First-principles data

With r²SCAN, we obtain for Ba4Nb14O23 (space group No. 65) a mean interband ε2 from 800 to 2500 nm of 11.
With r²SCAN+rVV10, we obtain for Cs2K5O2Cl3 (space group No. 139) an energy above hull of 18 meV/atom, a cohesive energy of 3.07 eV/atom and a density of 2.81 g/cm³.